Calculated properties

Cs3MnF5 in I4/mcm by r2SCAN+U -> average Bader volume of Cs 34.5 Å³, average Bader volume of Mn 13.0 Å³, average Bader volume of F 17.7 Å³